{"formula": "non-crystalline Ta78Ni22", "xc": "DFT-r2SCAN", "remark": "a learned potential made the glass; some cells are partly ordered; this method failed its lab check", "total thermal conductivity κ at 300 K [W/mK]": 5.36, "κ_el(300 K) [W/mK]": 4.83, "vibrational thermal conductivity at 300 K [W/mK]": 0.53}
{"formula": "Au2 Ca1 In1", "sg": "Fm-3m", "xc": "DFT-r2SCAN", "Au 5d PDOS per atom integrated over occupied states": 9.8, "occupied Au 5d band centre relative to E_F [eV]": -4.59, "In 5s PDOS per atom integrated over occupied states": 1.5, "occupied In 5s band centre relative to E_F [eV]": -5.47, "In 5p PDOS per atom integrated over occupied states": 2.6, "occupied In 5p band centre relative to E_F [eV]": -3.01}
{"formula": "Ga5 La4 Sc1", "sg": "P4/mmm", "xc": "DFT-r2SCAN", "worst-axis resistivity scaling figure of merit ρ_0 × λ [×10⁻¹⁶ Ω m²]": 50.0}
{"formula": "F1 O4 S1 V1", "sg": "P-1", "xc": "DFT-HSE06", "calculated energy gap [eV]": 2.98}